tetragonal Al2BaSi2 (No. 139)
functional: r2SCAN
electrical resistivity due to phonon scattering at 300 K in the direction of highest conductivity, calculated with r²SCAN: 31.96 μΩ·cm

CaIrH3 (Pm-3m)
functional: r2SCAN
electrical resistivity due to phonon scattering at 300 K in the direction of highest conductivity, calculated with r²SCAN: 2.25 μΩ·cm
r2SCAN electrical resistivity anisotropy ratio (max/min): 1
resistivity due to phonon scattering at 77 K, calculated with Ziman's formula: 0.25 μΩ·cm
temperature coefficient of the phonon-limited resistivity at 300 K in r2SCAN: 0.64 % per K
Drude relaxation time at 300 K (r2SCAN): 43.2 fs
Drude plasma frequency calculated with r2SCAN: 7.10 eV

NbH (Cccm)
functional: r2SCAN
electrical resistivity due to phonon scattering at 300 K in the direction of highest conductivity, calculated with r²SCAN: 8.75 μΩ·cm
r2SCAN electrical resistivity anisotropy ratio (max/min): 1.19
phonon-limited resistivity at 77 K from the Ziman formula (r2SCAN): 1.18 μΩ·cm
temperature coefficient of the phonon-limited resistivity at 300 K in r2SCAN: 0.38 % per K
Drude transport lifetime τ_tr at T = 300 K: 16.0 fs
Drude plasma frequency calculated with r2SCAN: 5.73 eV

tetragonal Ga2CuTi (No. 123)
functional: r2SCAN
electrical resistivity due to phonon scattering at 300 K in the direction of highest conductivity, calculated with r²SCAN: 10.13 μΩ·cm
r2SCAN electrical resistivity anisotropy ratio (max/min): 1.44
resistivity due to phonon scattering at 77 K, calculated with Ziman's formula: 1.73 μΩ·cm
temperature coefficient of the phonon-limited resistivity at 300 K in r2SCAN: 0.37 % per K
Drude relaxation time at 300 K (r2SCAN): 16.9 fs
Drude plasma frequency calculated with r2SCAN: 4.77 eV

CrB-type PtTh
functional: r2SCAN
electrical resistivity due to phonon scattering at 300 K in the direction of highest conductivity, calculated with r²SCAN: 13.79 μΩ·cm
r2SCAN electrical resistivity anisotropy ratio (max/min): 1.22
phonon-limited resistivity at 77 K from the Ziman formula (r2SCAN): 3.26 μΩ·cm
temperature coefficient of the phonon-limited resistivity at 300 K in r2SCAN: 0.34 % per K
Drude relaxation time at 300 K (r2SCAN): 12.6 fs
Drude plasma frequency calculated with r2SCAN: 5.13 eV

hexagonal SnCuSc (No. 186)
functional: r2SCAN
electrical resistivity due to phonon scattering at 300 K in the direction of highest conductivity, calculated with r²SCAN: 16.59 μΩ·cm
r2SCAN electrical resistivity anisotropy ratio (max/min): 2.92
phonon-limited resistivity at 77 K from the Ziman formula (r2SCAN): 3.09 μΩ·cm
phonon-limited TCR at 300 K: 0.366 % per K
Drude relaxation time at 300 K (r2SCAN): 58.8 fs
Drude plasma frequency calculated with r2SCAN: 1.98 eV

tetragonal ordered LiMg0.5Zn0.5Pt2 (No. 123)
functional: r2SCAN
electrical resistivity due to phonon scattering at 300 K in the direction of highest conductivity, calculated with r²SCAN: 3.86 μΩ·cm
r2SCAN electrical resistivity anisotropy ratio (max/min): 1.08
phonon-limited resistivity at 77 K from the Ziman formula (r2SCAN): 0.78 μΩ·cm
temperature coefficient of the phonon-limited resistivity at 300 K in r2SCAN: 0.36 % per K
Drude transport lifetime τ_tr at T = 300 K: 25.5 fs
Drude plasma frequency calculated with r2SCAN: 6.96 eV

MgIr4Al3 (I4/mmm)
functional: r2SCAN
electrical resistivity due to phonon scattering at 300 K in the direction of highest conductivity, calculated with r²SCAN: 1.57 μΩ·cm

BaIr2Si2 (I4/mmm)
functional: r2SCAN
electrical resistivity due to phonon scattering at 300 K in the direction of highest conductivity, calculated with r²SCAN: 10.70 μΩ·cm
r2SCAN electrical resistivity anisotropy ratio (max/min): 2.26
phonon-limited resistivity at 77 K from the Ziman formula (r2SCAN): 2.72 μΩ·cm
temperature coefficient of the phonon-limited resistivity at 300 K in r2SCAN: 0.376 % per K
Drude relaxation time at 300 K (r2SCAN): 25.3 fs
Drude plasma frequency calculated with r2SCAN: 3.37 eV

tetragonal Os2LaGe2 (No. 139)
functional: r2SCAN
electrical resistivity due to phonon scattering at 300 K in the direction of highest conductivity, calculated with r²SCAN: 15.16 μΩ·cm
r2SCAN electrical resistivity anisotropy ratio (max/min): 2.34
phonon-limited resistivity at 77 K from the Ziman formula (r2SCAN): 4.58 μΩ·cm
temperature coefficient of the phonon-limited resistivity at 300 K in r2SCAN: 0.352 % per K
Drude transport lifetime τ_tr at T = 300 K: 11.6 fs
Drude plasma frequency calculated with r2SCAN: 4.14 eV